Within DFT (r2SCAN), orthorhombic CaAl2S4 (Cccm) (at a temperature of 300 K) is found to have an ω at 50% κph accumulation of 84 cm-1 and an ω at 90% κph accumulation of 284 cm-1.

BaCuP (P-6m2) (at 300 K) was studied in DFT (r2SCAN), where its ω at 50% κph accumulation equals 53 cm-1 and its ω at 90% κph accumulation equals 107 cm-1.

Within DFT (r2SCAN), double perovskite Sr2InTaO6 (at a temperature of 300 K) is found to have an ω at 50% κph accumulation of 66 cm-1 and an ω at 90% κph accumulation of 246 cm-1.

hexagonal CaGa2P2 (P63/mmc) (at a temperature of 300 K) was studied in DFT (r2SCAN), where its ω at 50% κph accumulation equals 73 cm-1 and its ω at 90% κph accumulation equals 169 cm-1.

monoclinic Ga2Al2GeO8 (C2/m) (at a temperature of 300 K) was studied in DFT (r2SCAN), where its ω at 50% κph accumulation equals 92 cm-1 and its ω at 90% κph accumulation equals 238 cm-1.

orthorhombic AsPO5 (P212121) (at a temperature of 600 K) was studied in DFT (r2SCAN), where its ω at 50% κph accumulation equals 90 cm-1 and its ω at 90% κph accumulation equals 235 cm-1.

Within DFT (r2SCAN), MgZn3O4 (Pmn21) (at 300 K) is found to have an ω at 50% κph accumulation of 68 cm-1 and an ω at 90% κph accumulation of 127 cm-1.

Within DFT (r2SCAN), cubic W7Mo (Im-3m) (at a temperature of 300 K) is found to have an ω at 50% κph accumulation of 121 cm-1 and an ω at 90% κph accumulation of 170 cm-1.

Within DFT (r2SCAN), monoclinic CaHfSi2O7 (C2) (at a temperature of 300 K) is found to have an ω at 50% κph accumulation of 75 cm-1 and an ω at 90% κph accumulation of 358 cm-1.

orthorhombic Li2B2S5 (Cmcm) (at a temperature of 300 K) was studied in DFT (r2SCAN), where its ω at 50% κph accumulation equals 45 cm-1 and its ω at 90% κph accumulation equals 127 cm-1.

Within DFT (r2SCAN), orthorhombic Na2Mg2FeH8 (Pbam) (at a temperature of 300 K) is found to have an ω at 50% κph accumulation of 76 cm-1 and an ω at 90% κph accumulation of 227 cm-1.

trirutile-type MgTa2O6 (at a temperature of 600 K) was studied in DFT (r2SCAN), where its ω at 50% κph accumulation equals 72 cm-1 and its ω at 90% κph accumulation equals 271 cm-1.

monoclinic Ba2Zr3S8 (C2/m) (at a temperature of 300 K) was studied in r2SCAN+rVV10, where its ω at 50% κph accumulation equals 33 cm-1 and its ω at 90% κph accumulation equals 106 cm-1.

Within DFT (r2SCAN), monoclinic Te2O5 (P21) (at a temperature of 300 K) is found to have an ω at 50% κph accumulation of 50 cm-1 and an ω at 90% κph accumulation of 149 cm-1.

Within r2SCAN+U, MnF3 (C2/c) (at 600 K) is found to have an ω at 50% κph accumulation of 80 cm-1 and an ω at 90% κph accumulation of 317 cm-1.

Within DFT (r2SCAN), CaSn2O5 (P-1) (at 600 K) is found to have an ω at 50% κph accumulation of 62 cm-1 and an ω at 90% κph accumulation of 310 cm-1.

Within DFT (r2SCAN), orthorhombic Mg3ZnO4 (Pmmm) (at a temperature of 600 K) is found to have an ω at 50% κph accumulation of 89 cm-1 and an ω at 90% κph accumulation of 385 cm-1.

Within DFT (r2SCAN), orthorhombic Ba2TaMoN5 (Cmc21) (at a temperature of 600 K) is found to have an ω at 50% κph accumulation of 56 cm-1 and an ω at 90% κph accumulation of 349 cm-1.

Within r2SCAN+U, Co3(C2O4)(SeO3)2 (C2/m) (at 600 K) is found to have an ω at 50% κph accumulation of 55 cm-1 and an ω at 90% κph accumulation of 168 cm-1.

Within r2SCAN+U, orthorhombic CuCoGaO4 (Imma) (at a temperature of 600 K) is found to have an ω at 50% κph accumulation of 72 cm-1 and an ω at 90% κph accumulation of 178 cm-1.

Within r2SCAN+U, triclinic Co2B2O5 (P-1) (at a temperature of 300 K) is found to have an ω at 50% κph accumulation of 64 cm-1 and an ω at 90% κph accumulation of 174 cm-1.

monoclinic Ca2N2F (C2/c) (at a temperature of 600 K) was studied in DFT (r2SCAN), where its ω at 50% κph accumulation equals 88 cm-1 and its ω at 90% κph accumulation equals 211 cm-1.

tetragonal TmBi2O4Cl (P4/mmm) (at a temperature of 600 K) was studied in DFT (r2SCAN), where its ω at 50% κph accumulation equals 61 cm-1 and its ω at 90% κph accumulation equals 335 cm-1.

Within r2SCAN+U, monoclinic TiO (C2/m) (at a temperature of 600 K) is found to have an ω at 50% κph accumulation of 111 cm-1 and an ω at 90% κph accumulation of 231 cm-1.

Within DFT (r2SCAN), tetragonal HoBi2O4Br (P4/mmm) (at a temperature of 600 K) is found to have an ω at 50% κph accumulation of 58 cm-1 and an ω at 90% κph accumulation of 315 cm-1.

Cd2FeGeO4 (P1) (at 300 K) was studied in r2SCAN+U, where its ω at 50% κph accumulation equals 39 cm-1 and its ω at 90% κph accumulation equals 166 cm-1.

cubic ZrPtGe (F-43m) (at a temperature of 600 K) was studied in DFT (r2SCAN), where its ω at 50% κph accumulation equals 62 cm-1 and its ω at 90% κph accumulation equals 134 cm-1.

zircon-type YAsO4 (at a temperature of 600 K) was studied in DFT (r2SCAN), where its ω at 50% κph accumulation equals 83 cm-1 and its ω at 90% κph accumulation equals 220 cm-1.

SrRuO3 (P21/m) (at 300 K) was studied in DFT (r2SCAN), where its ω at 50% κph accumulation equals 76 cm-1 and its ω at 90% κph accumulation equals 211 cm-1.

low-temperature 4H-SrMnO3 (at a temperature of 600 K) was studied in r2SCAN+U, where its ω at 50% κph accumulation equals 129 cm-1 and its ω at 90% κph accumulation equals 488 cm-1.

Within DFT (r2SCAN), tetragonal CuGa3As2Se2 (P-4m2) (at a temperature of 600 K) is found to have an ω at 50% κph accumulation of 38 cm-1 and an ω at 90% κph accumulation of 96 cm-1.

monoclinic Cu3TaTeSe2S (Cm) (at a temperature of 300 K) was studied in DFT (r2SCAN), where its ω at 50% κph accumulation equals 32 cm-1 and its ω at 90% κph accumulation equals 61 cm-1.